Simulation summary

PBEsol, on the structure from r2SCAN+U gives FeScF5 (C2/c, #15) an optical dielectric constant ε_∞ (PBEsol) of 2.77.